First-principles data

| Compound | Space group | Functional | Result |
|---|---|---|---|
| ordered Ba<sub>0.5</sub>Ca<sub>0.5</sub>TiO<sub>3</sub> | P4mm | DFT-PBE | unit cell volume 130.2 Å³; number of atoms in the cell 10 |
| γ-Sn<sub>3</sub>N<sub>4</sub> | - | DFT-PBEsol | cell volume V 739.3 Å³; number of formula units Z 8 |
| CsZnPO<sub>4</sub> | Pnma | DFT (r2SCAN) | cell volume (28 atoms) 472.9 Å³ |
| Nb<sub>2</sub>WTiSi<sub>4</sub> | Pmm2 | hybrid DFT (HSE06) | cell volume V 121.6 Å³; number of atoms in the cell 8; volume per atom 15.20 Å³ |
| C<sub>5</sub>H<sub>3</sub>At<sub>2</sub>N | Fmm2 | r2SCAN+D3(BJ) | volume of the unit cell 736.3 Å³; number of atoms in the cell 44 |
| KPH<sub>2</sub> | Imm2 | DFT (r2SCAN) | unit cell volume (8 atoms) 162.1 Å³ |
| Rh<sub>2</sub>As | Fm-3m | MACE-MPA-0 (machine-learned potential) | volume of the unit cell 186.4 Å³; number of formula units Z 4 |
| NbZr<sub>3</sub>Ti<sub>2</sub>N<sub>6</sub> | P-3m1 | PET-OMat-S (machine-learned potential) | volume of the conventional unit cell (12 atoms) 133.4 Å³ |
| ZnIn2Se2S2 | Cmm2 | DFT (LDA) | unit cell volume 334.5 Å³; number of formula units Z 2 |
| BaPd<sub>5</sub> | P6/mmm | DFT-PBE | unit cell volume 120.7 Å³; number of formula units Z 1; volume per atom 20.11 Å³ |
| Al3GaN3P | Cm | PET-MAD-S 1.6 (machine-learned potential) | unit cell volume 405.0 Å³; number of atoms in the cell 32; volume per atom 12.66 Å³ |
| C18H22Br4Hg2S2 | P-1 | r2SCAN+rVV10 | conventional cell volume 579.4 Å³; number of formula units Z 1 |